Simulation summary

Compound & Symmetry & Case & Theory & Result & expt. \\
\hline
FeAs2 & Pnnm & Te on As's site, in the growth that favours it most & r2SCAN with HSE06 band edges & midgap formation energy 0.52 eV & - \\
CsPbCO$_3$F & P$\bar{6}$m2 & mobile electrons & r2SCAN with spin–orbit coupling & maximum power factor divided by relaxation time at 600 K with a Seebeck coefficient magnitude of at least 100 μV/K 21 ×10¹⁰ W/(m K² s) & - \\
In5Ga2 & P-1 & - & r2SCAN & E$_f$ 0.0 eV per atom & - \\
Pd$_8$Sc$_2$As & P4/mmm & - & r2SCAN & theoretical band gap 0.0 eV & - \\
ZnCu$_2$SiS$_4$ & Pc & antisite Cu on the Zn sublattice & DD-RSH-CAM & acceptor ionization energy (-/0) 1.29 eV; (-/0) defect level below the bottom of the conduction band 2.44 eV & - \\
PdAgCo$_2$ & P2$_1$/m & - & PBEsol+DMFT & long-time d-shell moment in the paramagnet (maximum over sites) 1.380 μ_B; maximum equal-time d-shell moment 1.795 μ_B; effective mass enhancement 3.492 & - \\
W$_2$BaO$_6$ & C2/m & - & r2SCAN+U & μ_0M_s 0.17 T & - \\
Ni$_8$CoY$_3$ & R$\bar{3}$m & - & r2SCAN & E$_f$ -0.3 eV per atom & - \\
Al$_2$Ir$_2$Co$_2$FeTi & P$\bar{4}$m2 & - & r2SCAN & Bader partial charge averaged over Ti sites 1.52 e; Bader partial charge averaged over Fe sites 0.61 e; Bader partial charge averaged over Co sites -0.46 e; Bader partial charge averaged over Ir sites -2.65 e; Bader partial charge averaged over Al sites 2.04 e & - \\
Be$_5$Pd$_6$Li & Immm & - & r2SCAN & Bader partial charge averaged over Li sites 0.83 e; Bader partial charge averaged over Pd sites -1.39 e; Bader partial charge averaged over Be sites 1.51 e & - \\
Eu2RhAl4Ge2 & I4/mmm & - & r2SCAN & V$_{zz}$ at the Al nucleus 3.19 ×10²¹ V/m²; asymmetry parameter η of the Al EFG tensor 0.65; modulus of the aluminum nuclear quadrupole coupling e²Qq/h 11.3 MHz; maximum aluminum nuclear quadrupole resonance (NQR) frequency 3.17 MHz; V$_{zz}$ at the Ge nucleus -0.77 ×10²¹ V/m²; asymmetry parameter η of the Ge EFG tensor 0.00 & - \\
Y$_4$Ra$_3$O$_9$ & R$\bar{3}$ & - & r2SCAN+rVV10 & shear modulus 53 GPa; Young's modulus of elasticity 138 GPa & - \\
D023 Al$_3$Ti & - & - & r2SCAN & energy below which phonons contribute half of the electrical resistivity at 77 K 27 meV & - \\
titanium/silicon(111) & - & - & r2SCAN with HSE06 band edges & Φ$_{Bn}$ 0.274 eV; Φ$_{Bp}$ 0.845 eV & Ti on Si: Schottky barrier for electrons = 0.5 eV (n-type, doping below 1e17 cm-3), Schottky barrier for holes = 0.61 eV (p+ Si contact) \\
InYbRbTe$_3$ & Cmcm & - & r2SCAN+rVV10 & μ_0M_s 0.007 T; spin polarisation at the Fermi level -84 % & - \\
VScLa$_2$O$_6$ & P2$_1$/c & - & r2SCAN with spin–orbit coupling & m$_{orb}$(V) for M ∥ b -0.037 μ_B & - \\